Simulation summary

Crystal	Symmetry	Case	Functional	Remark	Result	experiment
Zn4Pt2Ni	R-3m	-	DFT (r2SCAN)	-	bulk modulus K 149 GPa	-
I4/mmm Pt2Si(101)/Fm-3m Au(100) junction	-	-	r2SCAN+rVV10	-	work per unit area to separate the interface into two free surfaces 2.25 J/m²; d_min (film–substrate) 2.57 Å; work function of the film minus that of the substrate -0.114 eV	-
Sn2NiTi6	P-62m	-	DFT (r2SCAN)	-	calculated electronic band gap Eg with SOC included 0.00 eV	-
SnAgF6	P-1	-	DFT (r2SCAN)	-	electron band mass 20.00 m0	-
Eu3SbO7	Cmcm	-	DFT (r2SCAN)	-	average Bader volume of Eu 15.1 Å³; average Bader volume of Sb 9.1 Å³; average Bader volume of O 14.0 Å³	-
W4V3Nb	P4/mmm	-	DFT (r2SCAN)	-	CIE 1976 lightness 80; CIELAB a* 0.00; b* (CIELAB color) 1; CIELAB chroma 1	-
GaCo2	Pnma	-	DFT (r2SCAN)	-	plasma frequency 4.87 eV; RMS Fermi velocity 5.58 ×10⁵ m/s; ρλ 14.4 ×10⁻¹⁶ Ω m²; minimum plasma energy ħω_p 4.69 eV; highest plasma frequency ωp in any direction 5.13 eV; resistivity scaling figure of merit ρλ for the best axis 12.9 ×10⁻¹⁶ Ω m²	-
C18H26CuN4O4	P-1	-	r2SCAN+rVV10	-	occupation n_2p per N atom 3.3; barycentre of the filled part of the N 2p band referenced to the valence band edge Ev -5.14 eV; occupation n_1s per H atom 0.7; barycentre of the filled part of the H 1s band referenced to the valence band edge Ev -5.93 eV; occupation n_3d per Cu atom 9.3; barycentre of the filled part of the Cu 3d band referenced to the valence band edge Ev -2.20 eV	-
cubic BN	-	nearest-neighbor V(N)–H(i) pair	hybrid DFT (HSE06)	v_N–H_i can rearrange into a lower defect; v_N can rearrange into a lower defect	complex binding energy (neutral defects, positive means attraction) 5.32 eV	-
SrSi7N10	Pc	-	DFT (r2SCAN)	-	C46 -10.0 GPa	-
B1 LiBr	-	-	vdW-DF3-opt2	-	bulk modulus K 29 GPa	bulk modulus = 23.8 GPa (rocksalt, 293 K)
Cu3TiS4	P-43m	-	MACE-MPA-0 (machine-learned potential)	-	longitudinal sound speed in the polycrystalline material 4.190 km/s; isotropic aggregate VS 2.491 km/s; Debye temperature from elastic constants 299.5 K	-
CrHf2N3(001) slab	Immm	4.6 Å thin film	DFT (r2SCAN)	doubtful	mean density of states in a window of roughly ±0.2 eV centred on EF 0.331 states/eV per atom; electron spin polarization in an energy window around EF 60.30 %	-
Al2InPd3Y3(010) slab	Amm2	Al termination above Pd	DFT (r2SCAN)	-	vacuum work function 4.01 eV	-
NpAgTlS3	Cmcm	-	DFT (r2SCAN)	-	hole mass parallel to the c-axis 1.2 m0; hole effective mass along b 3.9 m0; hole effective mass along a 4.3 m0	-
MgSeO4	Cmcm	point defect F(O), Wyckoff position 8f (0, 0.24, 0.04)	hybrid DFT (HSE06)	-	charge-state transition level (0/+) referenced to the VBM 2.64 eV; charge-state transition level (0/+) under the CBM 2.70 eV; charge-state transition level (-/0) referenced to the VBM 2.77 eV; charge-state transition level (-/0) under the CBM 2.57 eV	-
Mg4Nb2O9	P-3c1	Cl on O's site, site 12g at 0.03 0.35 0.92	r2SCAN with HSE06 band edges	-	charge-state transition level (0/+) referenced to the VBM 4.19 eV; charge-state transition level (-/0) referenced to the VBM 4.55 eV	-
Ba3TiS5	I4/mcm	K on Ba's site, site 8h at 0.16 0.66 0	r2SCAN+rVV10 with HSE06 band edges	-	full width at half maximum of the emission band at 300 K for electron capture at charge 0 0.30 eV	-
Sc2SbO2	I4/mmm	-	MACE-MPA-0 (machine-learned potential)	-	lowest zone-center optical phonon frequency (negative if imaginary) 67.41 cm-1	-
CrMo2W	P4/mmm	-	DFT (r2SCAN)	-	W magnetic moment 0.16 Bohr magnetons; Mo magnetic moment -0.33 Bohr magnetons; Cr magnetic moment 0.84 Bohr magnetons	-
Au4Cu5	I4/mmm	-	DFT (r2SCAN)	-	shear modulus 38 GPa; Young's modulus (Y) 106 GPa	-
Sn2PdTi8	C2/m	-	DFT (r2SCAN)	-	maximum spin moment within an atomic sphere 0.84 Bohr magnetons	-
K2PaTeO6	P4mm	-	DFT (r2SCAN)	-	imaginary part of the dielectric constant due to interband transitions at 0.5 eV 0.00; imaginary part of the dielectric constant due to interband transitions at 0.75 eV 0.00; imaginary part of the dielectric constant due to interband transitions at 1 eV 0.00; imaginary part of the dielectric constant due to interband transitions at 1.25 eV 0.00; imaginary part of the dielectric constant due to interband transitions at 1.5 eV 0.00; imaginary part of the dielectric constant due to interband transitions at 2 eV 0.00	-
Sn7TiO16	Immm	electron carriers	r2SCAN + spin-orbit coupling	-	Seebeck coefficient α for a doping density of 1e+18/cm³ at 600 K -424 uV/K; Seebeck coefficient α for a doping density of 1e+19/cm³ at 600 K -234 uV/K; Seebeck coefficient α for a doping density of 1e+20/cm³ at 600 K -100 uV/K; Seebeck coefficient α for a doping density of 1e+21/cm³ at 600 K -41 uV/K	-
C2I4O2Pt2	C2/c	+1.6% biaxial (010) strain at constant perpendicular cell length	rVV10	doubtful	hole conductivity effective mass (directional harmonic mean) 2.092 m0	-
SrLaCuTe2Se	Cmcm	-	r2SCAN+rVV10	-	Vzz(Te) 15.9 ×10²¹ V/m²; EFG asymmetry (Te) 0.35; Vzz(Se) 13.0 ×10²¹ V/m²; EFG asymmetry (Se) 0.80	-
Sb2Ga2S5Se	C2	-	SCAN	-	electron band mass 0.55 m0	-
Pd3LaS4(221) slab	Pm-3n	-	DFT-LDA	-	surface energy per unit area 1.04 J/m²	-
NiPd2Si4	C2/m	-	mTASK	-	calculated bandgap energy 0.00 eV	-
PuKRbO4	Cmcm	-	r2SCAN shifted to the HSE06 gap	-	RI at 589 nm (along a) 2.00; b-axis refractive index at 589 nm 1.97; refractive index along the c axis at 589 nm 2.00	-
Hg2SrF8	I422	-	DFT (r2SCAN)	-	mean on-site force constant Φii of Sr 116 N/m; mean on-site force constant Φii of Hg 341 N/m; mean on-site force constant Φii of F 94 N/m	-
NbI3	Pmmn	-	r2SCAN+rVV10	-	mass density 5.46 g/cc; ΔE vs. competing phases 22 meV/atom; E_coh per atom 3.39 eV atom⁻¹	-